Calculated properties

Q: What does r2SCAN+rVV10 give for 121Sb Mössbauer spectroscopy of Y₅Sb₄ (space group P6₃/mcm)?
A: The mean isomer shift against InSb is 1.23 mm/s.

Task: estimate the r2SCAN+rVV10 result for 121Sb Mössbauer spectroscopy of MgSb₂Se₄ (space group Cmc2₁).
Answer: mean isomer shift against InSb -6.11 mm/s

Task: estimate the r2SCAN result for the 121Sb Mössbauer spectrum of SrRh2Sb2 (space group P4/nmm).
Answer: mean isomer shift against InSb 1.53 mm/s

Task: estimate the r2SCAN result for 121Sb Mössbauer spectroscopy of La₂Rh₃AgSb₄ (space group P4̄m2).
Answer: mean isomer shift against InSb 1.61 mm/s

Task: estimate the r2SCAN result for the 121Sb Mössbauer spectrum of Sm3Sb5O12 (space group I-43m).
Answer: mean isomer shift against InSb -2.87 mm/s

Task: estimate the r2SCAN+rVV10 result for 121Sb Mössbauer spectroscopy of RuRhSb₆ (space group C2/m).
Answer: mean isomer shift against InSb -0.51 mm/s

Task: estimate the r2SCAN result for 121Sb Mössbauer spectroscopy of Ti₄Nb₂C₃Sb₃ (space group C2/c).
Answer: mean isomer shift against InSb 0.27 mm/s